Calculated properties

crystal & symmetry & case & method & result \\
\hline
C$_{14}$H$_{12}$Cl$_{2}$OS & #1 & - & r2SCAN+rVV10 & formation energy -0.1 eV per atom \\
RbYO$_{2}$ & #166 & Mg dopant on an Y site, growth conditions most conducive to defect formation & r2SCAN with HSE06 band edges & defect formation energy at the valence band maximum (q = +1) 1.41 eV; defect formation energy at the valence band maximum (q = 0) 1.85 eV; defect formation energy at the valence band maximum (q = -1) 3.11 eV \\